DFT results

Formula, Space group, Method, Electron band mass [m₀]
Tl2MnFeCl6, #12, r²SCAN+U+rVV10, 1.00
MgP2, #33, DFT (r2SCAN), 0.50
Nb2O2IBr3, P1, rVV10, 0.89
KNaOsBr6, #163, r²SCAN+rVV10, 19.00
CaSeO4, #64, DFT (r2SCAN), 0.59
In2GaAlSb4, #115, DFT (r2SCAN), 0.03
MnCrF4, #14, r²SCAN+U, 0.89
ReSbO6, #11, DFT (r2SCAN), 1.70